| formula | space group | theory | α_dir(589 nm) [per μm] | limiting efficiency of a 0.5-micrometre-thick solar cell based on the direct absorption spectrum [%] |
|---|---|---|---|---|
| ZrIrZnAl intermetallic | No. 216 | r2SCAN shifted to the HSE06 gap | 52 | 3.6 |
| SnI4 (tin iodide) | No. 215 | r2SCAN+rVV10 shifted to the HSE06 gap | 2.8 | 26.4 |
| Ag3PS4 | No. 218 | r2SCAN shifted to the HSE06 gap | 0.22 | 8.9 |